Calculated properties

Formula, Symmetry, Theory, Fermi-level density of states [per eV per atom]
orthorhombic Ag₇Ga₂Al₂, No. 44, r²SCAN, 0.25
orthorhombic Sr₂PtSi₃, No. 69, r²SCAN, 0.35